Calculated properties

Ba2Au6GeSi [C2/m, #12] was studied in r2SCAN (remark: metallic, and in good metals electrons carry most of the heat), where its bulk/shear modulus ratio equals 4.01, its longitudinal sound velocity equals 2.93 km s⁻¹, its vt equals 1.27 km s⁻¹, its vm equals 1.43 km s⁻¹, its Debye temperature equals 148 K and its glass limit of κ_lat equals 0.37 W/(m·K).
Within r2SCAN, Ti3Co4In [R-3m, #166] (remark: metallic, and in good metals electrons carry most of the heat) is found to have a bulk/shear modulus ratio of 1.67, a longitudinal sound velocity of 6.19 km s⁻¹, a vt of 3.57 km s⁻¹, a vm of 3.97 km s⁻¹, a Debye temperature of 495 K and a glass limit of κ_lat of 1.3 W/(m·K).